Simulation summary

With r²SCAN, we obtain for Zr$_2$CoZn (P4/mmm, #123) a net magnetization of 0.00 μB/atom.